First-principles data

At the PBE level, Nb5Se6S4 [P-6m2] shows a total magnetic moment of 0.57 μB per formula unit. At the r2SCAN+U level, LiMnCrF₆ [#150] shows a net magnetic moment of 4.00 μB/formula unit. At the r2SCAN+U level, Na₆Ni₃MnSb₂O₁₂ [#3] shows a magnetic moment per formula unit of 3.00 μB. According to OFR2, Ba2MnIn2O6 [R-3m] (remark: another spin order may be lower) has a total spin moment of 3.00 μB/formula unit. At the r2SCAN+rVV10 level, Tl3NpTi2Te6 [C2/m] shows a magnetic moment per formula unit of 0.00 μB. At the r2SCAN level, ScCrV₂O₈ [#12] (remark: another spin order may be lower) shows a total spin moment of 3.0 μB/formula unit. At the r2SCAN level, BiRuO₃(OH)₂ [#9] shows a total spin moment of 0.00 μB/formula unit. At the PBEsol level, BaMn₂SnO₆ [#123] (remark: another spin order may be lower) shows a total magnetic moment per formula unit of 5.99 μB. At the r2SCAN level, CrRu₅B₁₂ [#187] shows a magnetic moment of 0.00 μB/formula unit. At the r2SCAN level, Ti₃Cr₄As₇ [#166] (remark: the magnetic order is undecided) shows a total spin moment of 0.00 μB/formula unit. According to r2SCAN+rVV10, Ba3NiO4 [I4/mmm] has a total spin moment of 0.00 μB per formula unit. At the r2SCAN level, MnPd₄In₃ [#123] shows a net magnetic moment of 4.43 μB/formula unit. At the r2SCAN+U level, CuVO₃ [#204] shows a net magnetisation per formula unit of 0.00 μ_B. At the r2SCAN+U level, NaFe₃Pt₂O₉ [#193] shows a total spin moment per formula unit of 5.00 μB. At the r2SCAN+rVV10 level, KNiAsO₄ [#148] shows a net moment per formula unit of 0.00 μB. At the r2SCAN level, PdAu₄In₂ [#139] shows a total spin moment of 0.00 μB per formula unit. At the r2SCAN level, VO₂ [#129] shows a magnetic moment per formula unit of 0.00 μB. At the r2SCAN level, LiPt₂Al [#225] shows a net magnetic moment of 0.00 μB/formula unit. At the r2SCAN level, Ag₄Cu₅O₁₀ [#12] (remark: the magnetic order is undecided) shows a magnetic moment of 1.95 μB per formula unit. According to r2SCAN, LiBaBS₃ [#14] has a net magnetisation per formula unit of 0.00 μ_B. At the r2SCAN+rVV10 level, CsKC₈ [#164] shows a magnetic moment of 0.00 μB/formula unit. According to r2SCAN+U, Ac₂CuFeO₆ [#87] has a magnetic moment per formula unit of 3.0 μB. According to r2SCAN, full-Heusler MnNi₂Sb has a magnetic moment of 4.32 μB per formula unit. At the r2SCAN level, NaCo(CO₃)₂ [#148] shows a total magnetic moment of 0.00 μB per formula unit. At the r2SCAN level, KGdPt₄ [#216] shows a net moment of 7.30 μB/formula unit. At the r2SCAN level, K₂PaOsO₆ [#225] shows a total spin moment of 0.00 μB/formula unit. At the r2SCAN+rVV10 level, Na₂SnSe₃ [#12] shows a magnetic moment of 0.00 μB per formula unit. At the r2SCAN+rVV10 level, IrV2O7 [C2/c] shows a total spin moment per formula unit of 0.00 μB. According to PBE, BaSrRuTiO6 [P4/nmm] (remark: another spin order may be lower) has a net magnetic moment of 1.05 μB per formula unit. According to r2SCAN, Na4CeNp3S8 [R-3m] has a total magnetic moment of 13.00 μB per formula unit. According to r2SCAN, Hf₂GeO₆ [#15] has a net magnetisation per formula unit of 0.00 μ_B. At the r2SCAN level, MnCoPdAl [F-43m] shows a magnetic moment of 5.05 μB/formula unit.